DFT-r2SCAN gives tetragonal Tl₂HgSnSe₄ (I4̄2m, no. 121) a ρ_calc of 7.47 g/cm^3, a formation energy with respect to competing phases of -9 meV atom⁻¹ and an E_coh of 2.69 eV/atom. As measured, Tl2HgSnSe4 (I-42m) has a density of 7.7871 g/cm³ (tetragonal, X-ray density).
DFT-PBEsol gives the tetragonal GdPtSi(100) surface (I4₁md, no. 109) (8.2 Å slab) a total magnetic moment per atom of 2.37 μ_B/atom.
HSE06 with spin–orbit coupling predicts that cubic HgCd₃Se₄ (P4̄3m, no. 215) has a 600 K thermoelectric power (TEP) without doping of -595 uV/K and a 900 K thermoelectric power (TEP) without doping of -390 uV/K.
r²SCAN+rVV10 gives orthorhombic VOF₃ (Pna2₁, no. 33) an E_form of -2.85 eV/atom.
DFT-r2SCAN gives Dy3TaO7 (C2221) a phonon contribution to the Helmholtz free energy (T = 50 K) of 60 meV atom⁻¹, a phonon contribution to the Helmholtz free energy (T = 100 K) of 58 meV atom⁻¹, a phonon contribution to the Helmholtz free energy (T = 200 K) of 47 meV atom⁻¹, a phonon contribution to the Helmholtz free energy (T = 298 K) of 28 meV atom⁻¹, a phonon contribution to the Helmholtz free energy (T = 600 K) of -68 meV atom⁻¹ and a phonon contribution to the Helmholtz free energy (T = 1000 K) of -251 meV atom⁻¹.
r²SCAN with HSE06 band edges predicts that a C atom occupying an O lattice site in monoclinic Cd₂P₆O₁₇ (P2₁/c, no. 14) (site 2a: 0 0 0) (remark: By its imaginary polar vibration the perfect crystal would distort at 0 K, and these numbers are for the undistorted form) has an E(2-/1-) - E_VBM of 4.96 eV and an E_CBM - E(2-/1-) of 1.48 eV.
DFT-r2SCAN predicts that orthorhombic Y₂Pt (Pnma, no. 62) has a mean Bader basin volume V_Bader of Y of 17.7 Å³ and a mean Bader basin volume V_Bader of Pt of 40.1 Å³.
DFT (LDA) gives a Te atom occupying an I lattice site (site 3 of 4) in triclinic HgI₂Cl (P1, no. 1) (1/16 substitution) a total spin moment per cell of 1 μ_B and a highest spin magnetic moment among all atomic sites of 0.645 μ_B.
r²SCAN+rVV10 gives monoclinic LiTl₂BiBr₆ (P2₁/c, no. 14) a cell volume per atom of 31.0 Å³/atom.
r²SCAN shifted to the HSE06 gap gives rhombohedral Pb₄Eu₃BiO₁₄ (R3̄m, no. 166) a calculated offset of the absorption onset above the band gap of 0.21 eV, an energy at which direct absorption first reaches 10 per micrometre of 3.87 eV, an optical absorption coefficient for vertical transitions at a wavelength of 589 nm of 0.00 per μm and an ideal solar conversion efficiency of a 0.5 micron thick PV cell without phonon-assisted absorption of 9.5 %.
DFT-r2SCAN predicts that orthorhombic AgVO₂(SeO₃) (Pbcm, no. 57) has a zz component of the Se electric-field-gradient tensor in its principal axis system of -33.8 ×10²¹ V/m² and a Se-site field-gradient asymmetry parameter of 0.17.
DFT-r2SCAN predicts that a film, in (110) orientation, of CdZnS₂ (~10 Å thick ({21-30} of the parent hexagonal lattice), outermost S replaced by O) has a calculated minimum direct energy gap of 2.181 eV.
r²SCAN+rVV10 gives a fluorite-type NiSi₂(110)/tetragonal CdGeAs₂(100) junction a smallest cross-interface atomic separation of 2.31 Å and an interface dipole potential of 0.223 eV.
DFT-r2SCAN predicts that tetragonal CoPt₁₂Zn₃ (P4/mmm, no. 123) has a modulus of the Co atomic spin moment with SO coupling of 2.33 μ_B.
r²SCAN+rVV10 gives PbS (P63mc) a conduction-band effective mass parallel to the ab plane of 0.26 m0 and an electron mass parallel to the c-axis of 0.18 m0. Experimentally, PbS (Fm-3m) has an electron mass of 0.16 m_e (300 K, n-type, 1-17e17 cm-3, apparent Faraday mass assuming spherical energy surfaces, Faraday rotation). Experimentally, PbS (halite, Fm-3m) has an electron mass of 0.16 m_e.
PBEsol+DMFT gives tetragonal Ta₃TiMo₂Pt₂ (I4mm, no. 107) a largest long-lived d-shell local moment in the paramagnetic state of 0.101 μ_B, a maximum instantaneous local moment of a d shell of 1.679 μ_B and a quasiparticle mass enhancement of 1.040.
DFT-r2SCAN gives Hf5IrNi2 (Fmmm) an a of 9.160 Å, a length of lattice vector b of 9.160 Å and a c-axis lattice parameter of 13.80 Å.
DFT-r2SCAN gives tetragonal Y₂Re₃Si₅ (P4/mnc, no. 128) a zz component of the Y electric-field-gradient tensor in its principal axis system of 6.68 ×10²¹ V/m² and an Y-site field-gradient asymmetry parameter of 0.26.
r²SCAN shifted to the HSE06 gap predicts that Bi3(O2)(PO4)3 (C2) has a refractive index at 589 nm for light polarized at 5° to a of 1.82, a refractive index nb at 589 nm of 1.82 and a principal refractive index at 589 nm (axis nearly normal to the ab plane) of 1.90.
DFT-PBEsol gives tetragonal Sn₂Si₅C (I4̄, no. 82) (remark: doubtful: the gap is so narrow that the bands may be inverted) a directionally averaged hole effective mass (harmonic mean) of 0.274 m0.
DFT-r2SCAN predicts that type-I clathrate Ba₄Ga₃Si₂₀ has a B0 of 80 GPa.
DFT-HSE06 gives holes in the valence band of cubic PrAlO₃ a thermopower S with 1e+18 carriers/cm³ at 600 K of 732 uV/K, a thermopower S with 1e+19 carriers/cm³ at 600 K of 534 uV/K, a thermopower S with 1e+20 carriers/cm³ at 600 K of 338 uV/K and a thermopower S with 1e+21 carriers/cm³ at 600 K of 161 uV/K.
r²SCAN with HSE06's shift gives amorphous Sn71Zr29 oxide (remark: a learned potential made the glass) a calculated Tauc gap energy ET of 3.327 eV and a refractive index at 633 nm of 2.079.
DFT-r2SCAN predicts that monoclinic Ba₄AgBi (C2/c, no. 15) has a density of states at the Fermi level with spin-orbit coupling of 0.70 per eV per atom.
r²SCAN+rVV10 gives a hexagonal La(0001)/cubic AlAs(110) junction a smallest cross-interface atomic separation of 2.99 Å and an interface dipole potential of -1.04 eV.
DFT-r2SCAN gives triclinic Au₄In₂Ge (P1̄, no. 2) a worst-axis resistivity scaling figure of merit ρ0 × λ of 18.5 ×10⁻¹⁶ Ω m².
DFT-PBEsol gives hexagonal BaZrO₃ (P6₃/mmc, no. 194) a ρ_calc of 6.051 g/cm^3, a ⟨dNN⟩ of 2.220 Å, an a of 5.973 Å, a c-axis lattice parameter of 14.74 Å and a mean distance between the zirconium site and the 6 closest atoms of 2.091 Å. In the lab, BaZrO3 (cubic, Pm-3m) shows a density of 6.26 g/cm³ (theoretical density).
r²SCAN+rVV10 with HSE06 band edges gives 1L TiS₃ supported on Mg(0001) (remark: the sheet didn't stay whole; this method failed a lab check: a barrier's change between two contacts, against spectra) an n-type Schottky barrier of -0.07 eV and a p-type Schottky barrier of 1.185 eV.
DFT-r2SCAN gives hexagonal Y₃Mg₃CuAuAl (P6̄, no. 174) a 450 nm reflectance of 55 %, a 550 nm reflectance of 67 %, a 633 nm reflectance of 64 % and a 650 nm reflectance of 64 %.
DFT-r2SCAN predicts that orthorhombic KPd₂F₅ (Pnma, no. 62) (at 300 kelvin) has a 50% thermal conductivity accumulation frequency at 100 nm grain size of 43 1/cm and a 90% thermal conductivity accumulation frequency at 100 nm grain size of 308 1/cm.
evGW0@r²SCAN gives triclinic C₉H₁₁NO₃ (P1, no. 1) (pressurized to 1 GPa) a calculated Eg of 6.07 eV.
DFT-PBEsol gives rhombohedral Nb₆V (R3̄, no. 148) (biaxial ε∥ = -0.75%, (0001) plane) a cell volume per atom of 16.8 Å³/atom.